Simulation summary

Ca4GeS5 (I4) / r2SCAN meta-GGA / electron mass (in the ab plane) 0.44 m_e / electron mass (along c) 0.54 m_e
Au<sub>4</sub>PbP<sub>10</sub> (R3m) / HSE06 hybrid DFT / calculated least direct gap 1.45 eV / calculated band gap with spin-orbit coupling 0.52 eV / calculated least direct gap with spin-orbit coupling 1.38 eV